DFT results

Ga5As3Se3 in Pmm2, N on Se's site, site 2h at 0.5 0.35 0.28 by r2SCAN+rVV10 with HSE06 band edges (remark: further charges may be stable) → zero-phonon line (ZPL) for electron capture at q = 0 0.98 eV, lattice relaxation energy for electron capture by the 0 charge state 0.48 eV, average phonon energy ⟨ħω⟩ for electron trapping at a defect of charge 0 21 meV, lower limit on the Huang–Rhys factor for electron capture by a center of charge 0 22.7, classical electron capture barrier ΔEb (initial charge 0) 0.13 eV, emission peak energy for radiative electron capture in charge state 0 0.50 eV
monoclinic Hf2TiS6 in C2/m, 300 K by r2SCAN+rVV10 → median speed of heat-carrying phonons along the highest-κ direction 2.2 km s⁻¹, median relaxation time τ of the heat carriers in the direction of maximum thermal conductivity 9.4 ps
monoclinic Cu(NH3)2Br in C2/c by r2SCAN+rVV10 → copper 3d occupation number per atom 9.7, occupied Cu 3d band center relative to the valence band maximum -1.68 eV, nitrogen 2p occupation number per atom 4.4, occupied N 2p band center relative to the valence band maximum -7.56 eV, hydrogen 1s occupation number per atom 0.5, occupied H 1s band center relative to the valence band maximum -8.65 eV
TaN (10-11) (P-62m)/Nd (0001) by r2SCAN+rVV10 → ideal work of separation (W_sep) 2.98 J/m2, shortest interfacial contact distance 2.26 Å, ΔΦ (TaN relative to Nd) 0.73 eV
α-Sn in Fd-3m, (001)-plane biaxial strain: +3% by DFT (PBEsol) → lowest zone-center optical phonon frequency (negative if imaginary) 174.1 cm-1, average κL at 300 K 16.78 W/m·K, phonon thermal conductivity perpendicular to the c-axis at 300 K 17.82 W/m·K, phonon thermal conductivity along the c-axis at 300 K 14.69 W/m·K, Tr(κL)/3 at 300 K with zero isotopic mass variance 17.55 W/m·K; vs measured: unstrained Sn (I41/amd): thermal conductivity 51.8 W/(m K) (single crystal, along c, 298 K); unstrained Sn (β (white), I41/amd): thermal conductivity 62.8 W/(m K) (293 K); unstrained Sn (β, I41/amd): thermal conductivity 74 W/(m K) (single crystal, in the basal plane, 298 K)
monoclinic W2SeS3 in Pm by r2SCAN+rVV10 → phonon free energy Fph(50 K) 48 meV atom⁻¹, phonon free energy Fph(100 K) 46 meV atom⁻¹, phonon free energy Fph(200 K) 34 meV atom⁻¹, phonon free energy Fph(298 K) 13 meV atom⁻¹, phonon free energy Fph(600 K) -90 meV atom⁻¹, phonon free energy Fph(1000 K) -286 meV atom⁻¹
trigonal Cs2SnAs2Te6 in P-3 by r2SCAN+rVV10 → zz component of the Cs electric-field-gradient tensor in its principal axis system 0.77 ×10²¹ V/m², ηQ(Cs) 0.00, size of the Cs NMR quadrupolar coupling CQ 0.064 MHz, highest Cs NQR frequency 0.014 MHz, zz component of the Sn electric-field-gradient tensor in its principal axis system -2.11 ×10²¹ V/m², ηQ(Sn) 0.00
trigonal SrCd2Cl6 in P-31m by r2SCAN+rVV10 → D_calc 3.59 g/cm3, E_hull (compound itself excluded from the hull) 26 meV atom⁻¹, energy of cohesion 3.29 eV/atom
M-type LuTaO4 in C2/c, at 300 K by r2SCAN meta-GGA → cubic anharmonicity of the forces at classical thermal amplitudes as a percentage of the harmonic term 14, percentage of the inverse lifetime of heat-carrying phonons due to four-phonon collisions 5, percentage of lattice thermal conductivity from wave-like tunnelling 7
Al (111)/SrHg (111) by r2SCAN+rVV10 → ideal work of separation (W_sep) 1.44 J/m2, shortest interfacial contact distance 2.80 Å, ΔΦ (Al relative to SrHg) 1.02 eV
Ti4Pd2Pt3 in C2/m by r2SCAN meta-GGA → 3d-projected local density of states at the Fermi level per eV per titanium atom 0.92, 4d-projected local density of states at the Fermi level per eV per palladium atom 0.20, 5d-projected local density of states at the Fermi level per eV per platinum atom 0.19
monoclinic NiSi in C2/m by PET-OMat-S (machine-learned potential) → formation enthalpy -0.41 eV/atom; vs measured: NiSi (Pnma): formation enthalpy -85.3 kJ/mol (298 K)